formula & symmetry & system & functional & mean relative phonon linewidth at 300 K (BTE, machine-learning potential) [%] \\
\hline
BiPb₇Cs₇O₁₂ & #146 & temperature: 300 & Boltzmann equation in PET-MAD, on a structure that the potential relaxed and DFT didn't & 9.68 \\